{"formula": "YInSe2", "sg": "R-3m", "xc": "DFT-r2SCAN", "remark": "without LO-TO splitting", "highest Γ-point phonon frequency [cm⁻¹]": 201}
{"formula": "HfMo3CN3", "sg": "Amm2", "xc": "DFT-PBEsol", "remark": "without LO-TO splitting", "highest Γ-point phonon frequency [cm⁻¹]": 656}